Formula	Space group	Method	Result
Ir1 O6 Sr1 Y1	P-31c	r2SCAN	Ir atomic magnetic moment μ(Ir) 0.78 Bohr magnetons; O atomic magnetic moment μ(O) 0.12 Bohr magnetons
Al1 Si1 Te1	R-3m	r²SCAN+rVV10	harmonic average of the effective mass of holes over crystal directions 0.345 m_0